Computed values

AsBa₂Ga₂P₃Sr in Cm | r²SCAN | cell volume V 483.1 Å³ | number of formula units Z 2
fcc iridium in Fm3̄m | SCAN | cell volume V (4 atoms) 54.38 Å³ | volume per atom 13.59 Å³
K₂PtBr₄ (potassium tetrabromoplatinate(II)) in P4/mmm | r²SCAN | volume of the conventional unit cell 237.8 Å³ | number of formula units Z 1 | volume per atom 33.97 Å³
HgMg₅S₂Se₂Te₂ in P1 | r2SCAN+D4+SOC | cell volume 328.4 Å³ | number of atoms in the cell 12 | volume per atom 27.37 Å³
BaGd2O4 in Pnma | r²SCAN | cell volume V (Z = 4) 452.2 Å³ | volume per atom 16.15 Å³
N₈Sc₃Ti₅ in R3̄m | r²SCAN | unit cell volume (hexagonal axes, Z = 3) 487.1 Å³
Ti4N5 in C2/m | r²SCAN | unit cell volume 185.9 Å³ | number of atoms in the cell 18 | volume per atom 10.33 Å³
AuInTe2 in P3m1 | PBEsol | cell volume V (Z = 1) 131.4 Å³
Cd3Sb2 in Pn-3m | LDA | volume of the conventional unit cell (10 atoms) 296.1 Å³ | volume per atom 29.61 Å³
CO₂Th₂ in P3̄m1 | r²SCAN | unit-cell volume (Z = 1) 83.45 Å³
Pt8SeS7 in P1 | GFN1-xTB (tight binding) | unit-cell volume 288.3 Å³ | number of atoms in the cell 16 | volume per atom 18.02 Å³
CoFe₂Pd in Cmmm | BLYP | unit cell volume 106.6 Å³ | number of atoms in the cell 8
Ir₂Nb₂V₃Zr in C2 | PBEsol | unit-cell volume 245.9 Å³ | number of formula units Z 2
AlTaO4 in P-4m2 | CHGNet 0.3.0 (machine-learned potential) | volume of the conventional unit cell (Z = 1) 61.50 Å³
CdIn₂PbTe₄ in P4/mmm | r2SCAN+rVV10 | cell volume V (8 atoms) 242.2 Å³
Zn2(BO3)(OH) in P21 | r²SCAN | volume of the unit cell (Z = 2) 188.0 Å³
RbAgThCl6 in P-31c | r2SCAN+rVV10 | unit cell volume 601.6 Å³ | number of formula units Z 2
B₂Nb₄SSn in P6̄m2 | LDA | unit cell volume (Z = 1) 117.5 Å³
Hg₃SeTe₂ in P3̄m1 | SevenNet-l3i5 (machine-learned potential) | unit cell volume 165.4 Å³ | number of formula units Z 1
Mo₁₅Se₁₉Sn₂ in R3̄c | r2SCAN+rVV10 | volume of the unit cell (hexagonal axes, 216 atoms) 4714 Å³
As₃BBe₇ in R3m | r²SCAN | cell volume V (hexagonal axes, 33 atoms) 402.9 Å³ | volume per atom 12.21 Å³
Cs2PaTaO6 in Fm-3m | r²SCAN | cell volume 621.2 Å³ | number of atoms in the cell 40
GaLu₂P₃ in P6̄m2 | LDA | unit cell volume (Z = 1) 113.4 Å³
CuO₄Pd₃ in Pmna | HSE06 | unit-cell volume 191.7 Å³ | number of atoms in the cell 16
Cd₂IP in I4̄2d | r2SCAN+rVV10 | volume of the conventional unit cell (16 atoms) 505.1 Å³
LiH in Fm-3m | r²SCAN | unit cell volume (Z = 4) 64.24 Å³
α-PbO2-type germanium dioxide | PBEsol+D3(BJ) | cell volume 110.2 Å³ | number of formula units Z 4
CaFe3Ti4O12 in Im-3 | PBE | cell volume 422.4 Å³ | number of atoms in the cell 40 | volume per atom 10.56 Å³
GeSSeSn in R3m | r²SCAN (remark: doubtful: it relaxed to a cell whose proportions differ from the given one's by over 8%) | volume of the conventional unit cell (hexagonal axes, 12 atoms) 295.7 Å³
K6NiCl8 in Fm-3m | r2SCAN+U+rVV10 | unit cell volume (60 atoms) 1830 Å³
β-gallium nitride | PBEsol | cell volume (8 atoms) 91.00 Å³
Co₄Ir in I4/m | PBEsol | volume of the conventional unit cell (Z = 2) 110.2 Å³